Simulation summary

When C6H6O3 (space group No. 2) is calculated with r2SCAN+rVV10, the distance between the nearest hydrogen and oxygen atoms is 0.99 Å, the distance between the nearest carbon and hydrogen atoms is 1.08 Å and the distance between the nearest carbon and oxygen atoms is 1.25 Å. We ran r2SCAN+U on CrCaP2O7 (space group No. 2) and found that its distance between the nearest phosphorus and oxygen atoms is 1.50 Å, its distance between the nearest chromium and oxygen atoms is 2.03 Å and its distance between the nearest calcium and oxygen atoms is 2.30 Å. When In3Fe2Y12 (space group No. 139) is calculated with r2SCAN, the minimum Fe–Fe interatomic distance is 2.34 Å, the distance between the nearest yttrium and iron atoms is 2.91 Å and the distance between the nearest yttrium and indium atoms is 3.17 Å. We ran r2SCAN on Na3Sc3SnO8 (space group R-3m) and found that its distance between the nearest tin and oxygen atoms is 2.08 Å, its distance between the nearest scandium and oxygen atoms is 2.12 Å and its distance between the nearest sodium and oxygen atoms is 2.44 Å. We ran r2SCAN on SnTi2S (space group No. 160) and found that its distance between the nearest titanium and sulfur atoms is 2.37 Å and its distance between the nearest titanium and tin atoms is 2.88 Å. When Au2Mg7 (space group No. 164) is calculated with r2SCAN, the distance between the nearest magnesium and gold atoms is 2.69 Å and the minimum Mg–Mg interatomic distance is 2.87 Å. When PdSbAs (space group No. 198) is calculated with r2SCAN, the distance between the nearest palladium and arsenic atoms is 2.56 Å and the distance between the nearest antimony and arsenic atoms is 2.63 Å. We ran r2SCAN on FePt6Cu (space group P4/mmm) and found that its distance between the nearest iron and platinum atoms is 2.73 Å, its minimum Pt–Pt interatomic distance is 2.73 Å and its distance between the nearest platinum and copper atoms is 2.74 Å. When Nb3Te2 (space group P21/m) is calculated with r2SCAN, the distance between the nearest niobium and tellurium atoms is 2.81 Å and the minimum Nb–Nb interatomic distance is 2.84 Å. When Ti5PdZn2 (space group I4/mmm) is calculated with r2SCAN, the distance between the nearest titanium and palladium atoms is 2.75 Å, the minimum Ti–Ti interatomic distance is 2.75 Å and the minimum Zn–Zn interatomic distance is 2.75 Å. When Zn10ScCa (space group No. 47) is calculated with r2SCAN, the minimum Zn–Zn interatomic distance is 2.53 Å, the distance between the nearest scandium and zinc atoms is 2.95 Å and the distance between the nearest calcium and zinc atoms is 3.05 Å. When FeZr3Sc3Sb2 (space group No. 189) is calculated with r2SCAN, the distance between the nearest scandium and iron atoms is 2.65 Å, the distance between the nearest scandium and antimony atoms is 2.97 Å and the distance between the nearest zirconium and antimony atoms is 3.03 Å. When TlAuBr2 (space group C2/m) is calculated with r2SCAN+rVV10, the distance between the nearest gold and bromine atoms is 2.42 Å and the distance between the nearest thallium and bromine atoms is 3.36 Å. When ZnLaSbS (space group No. 166) is calculated with r2SCAN+rVV10, the distance between the nearest zinc and antimony atoms is 2.74 Å and the distance between the nearest lanthanum and sulfur atoms is 2.78 Å. We ran r2SCAN on CuTh2(PO4)3 (space group C2/c) and found that its distance between the nearest phosphorus and oxygen atoms is 1.52 Å, its distance between the nearest copper and oxygen atoms is 1.83 Å and its distance between the nearest thorium and oxygen atoms is 2.28 Å. When AlRuLa2 (space group No. 185) is calculated with r2SCAN, the distance between the nearest lanthanum and ruthenium atoms is 2.54 Å and the distance between the nearest ruthenium and aluminum atoms is 2.72 Å. When Zr3ScC4 (space group No. 13) is calculated with r2SCAN, the distance between the nearest zirconium and carbon atoms is 2.33 Å and the distance between the nearest scandium and carbon atoms is 2.36 Å. We ran r2SCAN on Rh2Fe3 (space group No. 166) and found that its minimum Fe–Fe interatomic distance is 2.54 Å and its distance between the nearest iron and rhodium atoms is 2.55 Å. When Pb3BaO4 (space group No. 190) is calculated with r2SCAN, the distance between the nearest lead and oxygen atoms is 2.19 Å and the distance between the nearest barium and oxygen atoms is 2.88 Å. When AgCuPd14 (space group No. 38) is calculated with r2SCAN, the distance between the nearest palladium and copper atoms is 2.72 Å, the minimum Pd–Pd interatomic distance is 2.72 Å and the distance between the nearest copper and silver atoms is 2.75 Å. When ZnZr4C2 (space group No. 63) is calculated with r2SCAN, the distance between the nearest zirconium and carbon atoms is 2.29 Å and the distance between the nearest zirconium and zinc atoms is 2.70 Å. We ran r2SCAN on Ga3Sc2La3O12 (space group No. 230) and found that its distance between the nearest gallium and oxygen atoms is 1.86 Å, its distance between the nearest scandium and oxygen atoms is 2.12 Å and its distance between the nearest lanthanum and oxygen atoms is 2.47 Å. When AgNiY4 (space group No. 216) is calculated with r2SCAN, the distance between the nearest yttrium and nickel atoms is 2.78 Å, the minimum Ag–Ag interatomic distance is 3.06 Å and the distance between the nearest yttrium and silver atoms is 3.21 Å. When Zr4CN (space group No. 74) is calculated with r2SCAN, the distance between the nearest zirconium and nitrogen atoms is 2.27 Å and the distance between the nearest zirconium and carbon atoms is 2.28 Å. When BaNi3Ge2 (space group P63/mmc) is calculated with r2SCAN, the distance between the nearest nickel and germanium atoms is 2.35 Å, the minimum Ni–Ni interatomic distance is 2.53 Å and the distance between the nearest barium and germanium atoms is 3.34 Å. We ran r2SCAN on HfZrCN (space group R3m) and found that its distance between the nearest hafnium and carbon atoms is 2.28 Å, its distance between the nearest hafnium and nitrogen atoms is 2.30 Å and its distance between the nearest zirconium and carbon atoms is 2.31 Å. When C14H26NiO6 (space group P-1) is calculated with r2SCAN+rVV10, the distance between the nearest hydrogen and oxygen atoms is 0.99 Å, the distance between the nearest hydrogen and carbon atoms is 1.08 Å, the distance between the nearest carbon and oxygen atoms is 1.26 Å and the distance between the nearest nickel and oxygen atoms is 1.99 Å. When Nb10Sr22O47 (space group No. 1) is calculated with r2SCAN, the distance between the nearest niobium and oxygen atoms is 1.80 Å and the distance between the nearest strontium and oxygen atoms is 2.36 Å. When SrBi2Nb2O9 (space group Cmc21) is calculated with r2SCAN, the distance between the nearest niobium and oxygen atoms is 1.88 Å, the distance between the nearest bismuth and oxygen atoms is 2.16 Å and the distance between the nearest strontium and oxygen atoms is 2.53 Å. When Pd3BaP2 (space group No. 12) is calculated with r2SCAN, the minimum P–P interatomic distance is 2.25 Å, the distance between the nearest palladium and phosphorus atoms is 2.38 Å and the distance between the nearest barium and palladium atoms is 3.26 Å. When Tl2HAsO4 (space group P1) is calculated with r2SCAN, the distance between the nearest hydrogen and oxygen atoms is 1.02 Å, the distance between the nearest arsenic and oxygen atoms is 1.67 Å and the distance between the nearest thallium and oxygen atoms is 2.53 Å. When Ca8AsP3I4 (space group No. 166) is calculated with r2SCAN+rVV10, the distance between the nearest calcium and phosphorus atoms is 2.85 Å, the distance between the nearest calcium and arsenic atoms is 2.88 Å and the distance between the nearest calcium and iodine atoms is 3.34 Å.